Simulation summary

crystal	space group	system	functional	remark	specific surface energy [J m-2]	experiment
(2 0 1) monoclinic CsMgCl₃·6H₂O surface	C2/c, No. 15	-	r²SCAN	-	0.25	-
In3AsSe6	P-1	(010) surface	r2SCAN+rVV10	-	0.26	-
(0 0 1) tetragonal In₂CuAsTe₂ surface	I-4m2, No. 119	-	r²SCAN	-	0.28	-
(1 3 0) orthorhombic PdCo surface	Cmcm, No. 63	-	r²SCAN	-	1.81	-
CaZn3Ga	I4mm	(001) surface	r²SCAN	-	1.09	-
(1 1 0) monoclinic ZrO₂ surface	-	-	r²SCAN	-	1.46	ZrO2 (monoclinic, P21/c): mean surface energy = 1.9 J/m² (surface enthalpy, derived from experimental data)
(1 0 2) tetragonal BiGa₂As surface	I-42d, No. 122	-	r2SCAN+rVV10	-	0.65	-
(1 0 3) tetragonal YbLiO₂ surface	I4₁/amd, No. 141	Li-terminated, with O and O beneath	r²SCAN	-	1.04	-
(1 0 3) tetragonal ZnCdMgAs₂ surface	I4₁/acd, No. 142	-	r²SCAN	-	0.61	-
(1 0 1) tetragonal In₁₁Cu₉Se₂₀ surface	I-4, No. 82	-	r2SCAN+rVV10	-	0.43	-
Nd3MoCr2B12	C2/m	(021) surface	r²SCAN	-	2.43	-
FeCo3Ga4	Im-3m	(111) surface	r²SCAN	-	1.90	-
(0 1 0) monoclinic Pb₂Ca₃BaO₈ surface	Pm, No. 6	-	r²SCAN	-	1.12	-
La2Ni2O5	P42/m	(101) surface, 8.3 Å film	r²SCAN	doubtful: the cell isn't fully relaxed	1.28	-
(1 0 0) triclinic Ga₈Ag₇LiO₁₆ surface	P1, No. 1	-	r²SCAN	-	1.02	-
GdTa3O9	C2/m	(201) surface, ending in Gd over 2 O	r²SCAN	-	0.81	-
(1 0 0) cubic SnCa₆O₈ surface	Fm-3m, No. 225	-	r²SCAN	-	0.80	-
(1 0 0) monoclinic Ge₇Se surface	C2/m, No. 12	-	r²SCAN	-	0.15	-
NiPd4	I4/m	(110) surface	r²SCAN	-	1.88	-
CsTmSiS4	P212121	(010) surface, ending in half a plane of S over S	r2SCAN+rVV10	-	0.36	-
(0 1 0) monoclinic PdMgO₃ surface	P2₁/c, No. 14	-	r2SCAN+rVV10	-	1.90	-
Fe2TcAl	Fm-3m	(331) surface	r²SCAN	-	2.37	-
Li5Zr3Se8	R-3m	(01-12) surface	r2SCAN+rVV10	-	0.57	-
Nb2Fe3Al	P63/mmc	(20-21) surface	r²SCAN	-	2.57	-
(3 0 1) tetragonal ZnPt₈ surface	I4/mmm, No. 139	-	r²SCAN	-	1.66	-
(0 1 0) triclinic Ga₃Ru₂La₂ surface	P-1, No. 2	La-terminated, with Ga beneath	r²SCAN	-	1.09	-
(1 1 0) cubic Mo₃Ti surface	Fm-3m, No. 225	11.0 Å film	EAM (force field)	-	1.94	-
(0 0 1) tetragonal Ni₄Mg₂C surface	I4₁/amd, No. 141	16.8 Å film	r²SCAN	-	1.48	-
(0 1 1) orthorhombic Ti₂GeO₆ surface	Ibam, No. 72	-	r2SCAN+rVV10	-	0.81	-
NaPd5Si2	I4/mmm	(100) surface	r²SCAN	-	1.01	-
CsPbF3	Amm2	(001) surface	r2SCAN+rVV10	-	0.23	-
(0 1 0) orthorhombic NiBe₂O₃ surface	Cmc2₁, No. 36	-	r²SCAN	-	1.24	-